| Crystal | Symmetry | Method | Formation energy [eV atom⁻¹] |
|---|---|---|---|
| Cu<sub>3</sub>AsSSe<sub>3</sub> | #8 | PET-OMat-S (machine-learned potential) | -0.17 |
| PtZrSSe<sub>3</sub> | #8 | r²SCAN+D3(BJ) | -1.00 |